{"compound": "cubic ordered Hf0.5Ti0.5W2", "space_group": "F-43m, cubic", "system": "gap: HSE06", "method": "an index that was given by hand", "remark": "with an index that was given by hand", "mask's best-focus shift between two pitches [nm]": 14.3, "layer thickness d (OD = 3, λ = 193 nm) [nm]": 42, "dense-line contrast of the mask [%]": 91.4, "refractive index n of the film at 193 nm": 0.90, "Im(ñ) of the film at 193 nm": 2.68}